Computed values

[r2SCAN with HSE06 band edges] Hf2ON2 in P1, interstitial Hf (remark: further charges may be stable): unpaired electron number in the q = -4 state = 0.00